crystal; space group; theory; remark; result
triclinic SnAl4O8; No. 2; r²SCAN; -; unit-cell volume (Z = 4) 541.8 Å³
orthorhombic MnYCsSe3; No. 63; r2SCAN+rVV10; -; "unit-cell volume 726.5 Å³; number of formula units Z 4"
orthorhombic Al2AsSb; No. 25; r²SCAN; -; "unit-cell volume 312.5 Å³; number of formula units Z 3; volume per atom 26.05 Å³"
VPtPdCu; F-43m; GGA-PBEsol; -; "unit-cell volume 216.6 Å³; number of atoms in the cell 16"
Ba2AuSb; Amm2; vdW-DF3-opt1; -; unit-cell volume (8 atoms) 283.8 Å³
Ba2GdSbO6; R-3; r²SCAN; -; "unit-cell volume (hexagonal axes, 30 atoms) 459.3 Å³; volume per atom 15.31 Å³"
orthorhombic SnZnLa2; No. 25; r²SCAN; doubtful: two programs disagree under PBEsol; "unit-cell volume 115.6 Å³; number of formula units Z 1"
cubic calcium fluoride hydride; No. 216; SCAN+rVV10; -; "unit-cell volume 158.9 Å³; number of atoms in the cell 12"